Simulation summary

With r2SCAN+rVV10, we obtain for SnTe (#36) a theoretical Kane energy EP of the lowest direct interband transition of 2.83 eV.
With r2SCAN+rVV10, we obtain for KP₃Si₂ (#15) a theoretical Kane energy EP of the lowest direct interband transition of 0.00 eV.
Calculations on monoclinic GeP (#12) with r2SCAN+rVV10 yield a theoretical Kane energy EP of the lowest direct interband transition of 0.56 eV.
Calculations on CuSbSe₃Sn (#31) with DFT-r2SCAN yield a theoretical Kane energy EP of the lowest direct interband transition of 0.00 eV.
With r2SCAN+rVV10, we obtain for AlCaGeH (#156) (gap: HSE06, wavelength: 589, thickness: 500) a theoretical Kane energy EP of the lowest direct interband transition of 1.82 eV.
With r2SCAN+rVV10, we obtain for Be3AsP (I212121) a theoretical Kane energy EP of the lowest direct interband transition of 0.04 eV.
Calculations on AuCs₂Sb (#63) with r2SCAN+rVV10 yield a theoretical Kane energy EP of the lowest direct interband transition of 0.09 eV and a theoretical absorption onset offset E_onset − Eg of 0.27 eV.
With r2SCAN+rVV10, we obtain for HeAlF3 (Pm-3m) (gap: HSE06, wavelength: 157, thickness: 500) a theoretical Kane energy EP of the lowest direct interband transition of 8.86 eV.
Calculations on Cu₂MoTe₄ (#121) with r2SCAN+rVV10 yield a theoretical Kane energy EP of the lowest direct interband transition of 0.39 eV.
With r2SCAN+rVV10, we obtain for AuKTe (#51) (gap: HSE06, wavelength: 589, thickness: 500) a theoretical Kane energy EP of the lowest direct interband transition of 0.00 eV.
With DFT-r2SCAN, we obtain for Ca₂O₆PdTi (#11) (gap: HSE06, wavelength: 589, thickness: 500) a theoretical Kane energy EP of the lowest direct interband transition of 0.00 eV.
Calculations on B₃CsO₅ (#19) (gap: HSE06, wavelength: 589, thickness: 500) with DFT-r2SCAN yield a theoretical Kane energy EP of the lowest direct interband transition of 0.00 eV.
With DFT-r2SCAN, we obtain for I₂PSr₂ (#12) (gap: HSE06, wavelength: 589, thickness: 500) a theoretical Kane energy EP of the lowest direct interband transition of 0.20 eV.
With r2SCAN+rVV10, we obtain for Ag₄AsClO₄ (#4) (gap: HSE06, wavelength: 589, thickness: 500) a theoretical Kane energy EP of the lowest direct interband transition of 0.00 eV.
With DFT-r2SCAN, we obtain for AuH₃Na (#12) a theoretical Kane energy EP of the lowest direct interband transition of 7.69 eV.
Calculations on BiISe (#59) with r2SCAN+rVV10 yield a theoretical Kane energy EP of the lowest direct interband transition of 2.73 eV and a theoretical absorption onset offset E_onset − Eg of 0.02 eV.
Calculations on Cs₂PtS₂ (#71) with r2SCAN+rVV10 yield a theoretical Kane energy EP of the lowest direct interband transition of 0.14 eV.
Calculations on GeTe (#36) with r2SCAN+rVV10 yield a theoretical Kane energy EP of the lowest direct interband transition of 2.61 eV.
With r2SCAN+rVV10, we obtain for F₈Hg₃Nb₂O₂ (#8) a theoretical Kane energy EP of the lowest direct interband transition of 3.31 eV.
Calculations on CaHF (Pnma) (gap: HSE06, wavelength: 589, thickness: 500) with r2SCAN+rVV10 yield a theoretical Kane energy EP of the lowest direct interband transition of 0.66 eV.
Calculations on Ba₂IN (#166) with r2SCAN+rVV10 yield a theoretical Kane energy EP of the lowest direct interband transition of 0.01 eV.
With r2SCAN+rVV10, we obtain for beta-P₄S₅ a theoretical Kane energy EP of the lowest direct interband transition of 0.25 eV.
Calculations on BeC₃MgSi₂ (#194) (gap: HSE06, wavelength: 589, thickness: 500) with DFT-r2SCAN yield a theoretical Kane energy EP of the lowest direct interband transition of 3.65 eV.
With DFT-r2SCAN, we obtain for LuNa₃O₅Sn (#12) (gap: HSE06, wavelength: 589, thickness: 500) a theoretical Kane energy EP of the lowest direct interband transition of 2.47 eV.
With r2SCAN+rVV10, we obtain for Cl₄I₂Na₂Te (#58) a theoretical Kane energy EP of the lowest direct interband transition of 6.41 eV.
Calculations on CaMg2N2 (P-3m1) with DFT-r2SCAN yield a theoretical Kane energy EP of the lowest direct interband transition of 4.04 eV.
With DFT-r2SCAN, we obtain for Li2Zn3SiAs4 (I-42m) a theoretical Kane energy EP of the lowest direct interband transition of 7.15 eV and a theoretical absorption onset offset E_onset − Eg of 0.11 eV.
With r2SCAN+D4, we obtain for FeOCl-type BrNZr a theoretical Kane energy EP of the lowest direct interband transition of 1.68 eV and a theoretical absorption onset offset E_onset − Eg of 0.01 eV.
With r2SCAN+rVV10, we obtain for AlAs₄LiSn₂ (#82) (gap: G0W0, wavelength: 589, thickness: 100) a theoretical Kane energy EP of the lowest direct interband transition of 5.30 eV.
Calculations on CsIn₃ (#119) with DFT-r2SCAN yield a theoretical Kane energy EP of the lowest direct interband transition of 2.07 eV and a theoretical absorption onset offset E_onset − Eg of 0.18 eV.
Calculations on La₂Se₃ (#164) (gap: HSE06, wavelength: 589, thickness: 500) with DFT-r2SCAN yield a theoretical Kane energy EP of the lowest direct interband transition of 1.80 eV.
Calculations on AcBrTe (#62) (gap: HSE06, wavelength: 589, thickness: 500) with r2SCAN+D4 yield a theoretical Kane energy EP of the lowest direct interband transition of 0.00 eV.